Simulation summary

Task: estimate the HSE result for Ag4 Cl8 I1 (space group C2/m).
Answer: theoretical energy band gap 0.00 eV

Q: What does r²SCAN give for Pd2GeSb (space group Pmc21)?
A: The electronic density of states N(EF) with SO coupling is 0.41 per eV per atom.

Q: What does r²SCAN give for Ca3Ga8 (space group Immm)?
A: The Ca 3d projected DOS at the Fermi level (states/eV per Ca atom) is 0.33, the Ga 4s projected DOS at the Fermi level (states/eV per Ga atom) is 0.030 and the Ga 4p projected DOS at the Fermi level (states/eV per Ga atom) is 0.27.

Task: estimate the r2SCAN+rVV10 result for RuOCl2 (space group Immm).
Answer: magnetic moment per atom 0.00 μ_B/atom

Q: What does r²SCAN give for Ca2Pd3GaSi4 (space group P-4m2)?
A: The reflectivity at 450 nm is 42 %, the reflectivity at 550 nm is 47 %, the reflectivity at 633 nm is 57 % and the reflectivity at 650 nm is 59 %.

Task: estimate the r²SCAN result for a neutral Al vacancy in La3CuAl3Si2 (space group P31m) (27-atom cell).
Answer: mean outward relaxation of the nearest neighbours around the defect 0.184 Å and displacement d_max of the most displaced host atom 0.294 Å

Task: estimate the r²SCAN result for LBGO stillwellite (space group P31).
Answer: elastic shear modulus 64.8 GPa, tensile modulus 169 GPa, Poisson's ratio 0.30, ρ_calc 5.15 g/cm^3, bulk modulus B 142 GPa and A^U 0.07

Task: estimate the rMS-RPBEl result for TaAsSe (space group P4/nmm) (remark: doubtful: it includes the strain energy of another functional's geometry).
Answer: formation energy -0.14 eV/atom

Task: estimate the r2SCAN+rVV10 result for AgC12N2H8Cl (space group C2).
Answer: number of 4d electrons per silver atom in filled states 9.9, occupied Ag 4d band centre relative to the VBM -2.26 eV, number of 2p electrons per carbon atom in filled states 2.6, occupied C 2p band centre relative to the VBM -5.84 eV, number of 2p electrons per nitrogen atom in filled states 3.3 and occupied N 2p band centre relative to the VBM -4.90 eV

Task: estimate the r2SCAN+rVV10 result for rhombohedral Ba3W2O9(01-12)/monoclinic Al2Ge2O7(100).
Answer: W_sep 0.47 J m-2, minimum interfacial distance 1.79 Å and dipole-induced potential shift at the interface -2.35 eV

Q: What does r2SCAN shifted to the HSE06 gap give for beta-Sn2P2O7 (space group P-1)?
A: The refractive index at 589 nm in a direction 46° from the a axis is 1.81, the refractive index at 589 nm for light polarized at 40° to b is 1.84 and the refractive index at 589 nm in a direction 44° from the a axis is 1.87.

Q: What does r2SCAN+rVV10 with HSE06 band edges give for an indium-on-silver antisite defect (InAg) in Ag1 In1 S1 Te1 (space group Cc) (remark: further charges may be stable)?
A: The (+2/0) transition level above the valence band is 0.93 eV and the (+2/0) transition level below the conduction band is 0.22 eV.

Q: What does r²SCAN give for Ca2 F1 O4 V1 (space group C2/c)?
A: The theoretical smallest direct gap is 4.30 eV.

Task: estimate the HSE result for Hf1 O4 Sn1 (space group C2/c).
Answer: theoretical energy band gap 4.92 eV

Task: estimate the r²SCAN result for WC-type ruthenium monoboride.
Answer: λ 0.24, Σλ_ν/λ for the three lowest phonon branches (ν = 1–3) 78 %, superconducting transition temperature 0.00 K, superconducting critical temperature Tc (anisotropic calculation) 0.00 K, phonon-enhanced Sommerfeld coefficient 1.5 mJ/(K² mol of formula units) and sum of the spin-up and spin-down DOS at the Fermi energy 0.25 per eV per atom

Task: estimate the r2SCAN+D3(BJ) result for Nb1 Te4 V1 (space group P-3m1) (1/1 SL).
Answer: theoretical energy band gap 0.00 eV

Task: estimate the r²SCAN result for orthorhombic lanthanum gallium oxide (+2.4% shear deformation between [100] and [010]).
Answer: static k value 28.0
Experiment gives unstrained LaGaO3 (perovskite, Pnma) a static permittivity of 25 (298 K).

Q: What does r2SCAN with HSE06 band edges give for a cesium interstitial (Cs_i) in C2 Cs1 O6 Sm1 (space group C2/c) (growth conditions giving the lowest defect formation energy) (remark: further charges may be stable)?
A: The midgap formation energy is 2.79 eV.

Task: estimate the r2SCAN+U result for the (11-20) surface of Sr6Ni5O15 (space group R32) (ending in 3 Sr over 3 O, from the bulk band edges).
Answer: valence band maximum below the vacuum level 3.92 eV

Task: estimate the HSE12+SOC result for Cs1 I5 Zn2 (space group C2).
Answer: shear sound speed (polycrystalline) 0.868 km s⁻¹ and Debye characteristic temperature from elastic data 81.05 K

Q: What does r2SCAN+rVV10 with HSE06 band edges give for ScOBr on CdPSe3?
A: The barrier height for electrons going from the bottom layer to the top layer is 0.573 eV.

Q: What does r2SCAN + SOC give for electrons in CuTaO3 (space group C2/m)?
A: The Seebeck coefficient at 300 K and a carrier concentration of 1e+18 cm⁻³ is -736 uV/K, the Seebeck coefficient at 300 K and a carrier concentration of 1e+19 cm⁻³ is -538 uV/K, the Seebeck coefficient at 300 K and a carrier concentration of 1e+20 cm⁻³ is -340 uV/K and the Seebeck coefficient at 300 K and a carrier concentration of 1e+21 cm⁻³ is -141 uV/K.

Q: What does r²SCAN give for Cu1 Y1 Zn2 (space group Cmcm)?
A: The imaginary part of the interband dielectric function at 0.5 eV is 63, the imaginary part of the interband dielectric function at 0.75 eV is 53, the imaginary part of the interband dielectric function at 1 eV is 36, the imaginary part of the interband dielectric function at 1.25 eV is 23, the imaginary part of the interband dielectric function at 1.5 eV is 18 and the imaginary part of the interband dielectric function at 2 eV is 21.

Task: estimate the PET-OMat-S (machine-learned potential) result for Ba2 Co1 Cu2 O2 S1 Se1 (space group Cmmm) (remark: doubtful: it relaxed to a cell whose proportions differ from the given one's by over 8%).
Answer: mean atomic volume 18.3 Å³/atom

Q: What does HSE give for cobalt replacing arsenic (CoAs) in As1 Sb2 Sc4 Te1 (space group P2/m) (on 1 of 4 sublattice sites)?
A: The near-Fermi-level density of states (DOS, window half-width ≈ 0.4 eV) is 0.226 states/eV per atom.

Task: estimate the r2SCAN shifted to the HSE06 gap result for Na2 O6 Pd1 Te1 (space group P-31c).
Answer: no(589 nm) 2.27 and n (E ∥ c, λ = 589 nm) 2.00

Q: What does r²SCAN give for Ag1 Ca1 In4 (space group Cmcm)?
A: The mean atomic volume is 24.8 Å³/atom.

Q: What does r2SCAN+rVV10 with HSE06 band edges give for tetragonal LaOF(101) on InSe(0001) [P-6m2]?
A: The barrier height for holes going from the film to the substrate is -0.97 eV and the barrier height for electrons going from the substrate to the film is 4.32 eV.

Task: estimate the GGA-PBEsol result for ordered Ba0.5Sr0.5Al2S2Se2 (space group C222).
Answer: lowest Γ-point phonon frequency excluding acoustic modes (imaginary reported as negative) 39.11 cm-1, average high-frequency dielectric constant 5.134 and directionally averaged long-wavelength refractive index 2.266

Task: estimate the r2SCAN with the coupling to phonons result for Mg1 Zr8 (space group Cmcm) (spin-orbit: if heavy).
Answer: Sommerfeld coefficient γ (r2SCAN, SOC-corrected where applicable) 24.49 mJ/(mol K²)

Task: estimate the DFT-LDA result for ordered BeSe0.25S0.75 (space group Amm2) (remark: doubtful: it includes the strain energy of another functional's geometry).
Answer: ΔH_mix relative to BeS (P42/mnm) and BeSe (P42/mnm) 9.124 meV atom⁻¹

Task: estimate the HSE result for tungsten replacing silicon (WSi) in amorphous Si-N-O (40 at.% N and 20 at.% O, balance Si) (remark: this method failed its lab check in oxides; a learned potential made the glass).
Answer: standard deviation of the (+2/+1) charge transition level above the VBM across sites 0.36 eV, standard deviation of the (+1/0) charge transition level above the VBM across sites 0.29 eV and standard deviation of the (0/-1) charge transition level above the VBM across sites 0.21 eV